{"formula": "Be1 O3 Zn2", "sg": "Imm2, no. 44", "xc": "PET-OMat-S (machine-learned potential)", "volume of the conventional unit cell (Z = 2) [Å³]": 123.9, "volume per atom [Å³]": 10.33}